First-principles data

Within HSE12s, BaPtGaSnGe (Aem2) is found to have a unit cell volume of 468.0 Å³, a number of formula units Z of 4 and a volume per atom of 23.40 Å³.